formula; method; remark; density [g/cm³]
amorphous Si5Te50S45; r2SCAN+rVV10; a learned potential made the glass; 4.25